SeOF$_2$ (Ama2, #40) by DFT-r2SCAN => density 3.26 g/cm³, energy above competing phases 28 meV/atom, cohesive energy 3.19 eV/atom
Cs$_9$Mo$_6$Re$_5$O$_{40}$ (P1, #1), spin-paired calculation by DFT-r2SCAN => density 4.45 g/cm³, cohesive energy 5.30 eV/atom
MoB$_2$ (P6$_3$/mmc, #194), spin-paired calculation by DFT-r2SCAN => density 6.84 g/cm³, cohesive energy 6.35 eV/atom, states at Fermi level 0.17 per eV per atom [experimental value: MoB2 (AlB2 type, P6/mmm): density = 7.78 g/cm³; MoB2 (hexagonal, P6/mmm): cohesive energy = 6.55 eV per atom (atomization energy from thermochemical data at 298 K)]
CsTaI$_6$ (R$\bar{3}$, #148) by rev-vdW-DF2 => density 5.50 g/cm³, energy above competing phases 16 meV/atom
K2MnF5 (C2/m) by r2SCAN+U => density 2.70 g/cm³, energy above competing phases 12 meV/atom [experimental value: K2MnF5 (phase not stated): density = 2.985 g/cm³ (298 K)]
Ta$_6$Ni$_{16}$Be$_7$ (Fm$\bar{3}$m, #225) by DFT-r2SCAN => density 10.81 g/cm³, energy above competing phases -8 meV/atom, cohesive energy 5.52 eV/atom, states at Fermi level 0.60 per eV per atom
Ba$_2$RhIrN$_2$ (C2/m, #12) by r2SCAN+rVV10 => density 7.42 g/cm³, energy above competing phases 47 meV/atom, cohesive energy 5.23 eV/atom
PdIF (Pca2$_1$, #29) by rev-vdW-DF2 => density 6.62 g/cm³
elpasolite K$_2$LiScF$_6$ (Fm$\bar{3}$m, #225) by DFT-r2SCAN => density 3.03 g/cm³, energy above competing phases -19 meV/atom, cohesive energy 4.87 eV/atom
KInWO$_4$ (C2/m, #12) by r2SCAN+rVV10 => density 5.00 g/cm³, energy above competing phases 114 meV/atom, cohesive energy 5.38 eV/atom
KNb3O4F2 (Cm), no spin by DFT-r2SCAN => density 4.53 g/cm³, cohesive energy 5.97 eV/atom
antiperovskite Fe$_4$N by DFT-PBE => density 7.24 g/cm³, energy above competing phases 20 meV/atom, cohesive energy 5.02 eV/atom, states at Fermi level 0.87 per eV per atom [experimental value: density = 7.21 g/cm³ (roaldite, γ')]
CoNbSe2 (P21/c) by r2SCAN+rVV10 => density 6.58 g/cm³, energy above competing phases 162 meV/atom, cohesive energy 4.92 eV/atom, states at Fermi level 0.16 per eV per atom
BiO$_2$ (C2/c, #15) by vdW-DF-cx => density 9.43 g/cm³, energy above competing phases 14 meV/atom
La2OsI2 (R-3m) by rev-vdW-DF2 => density 6.96 g/cm³, energy above competing phases 206 meV/atom
NaPd$_2$GaO$_6$ (Cmcm, #63) by DFT-r2SCAN => density 5.06 g/cm³, cohesive energy 4.06 eV/atom